DFT results

We ran r2SCAN+U on CeV2O7 (space group Pa-3, No. 205) (element: O) and found that its energy of a vacancy of O in a face is 2.86 eV.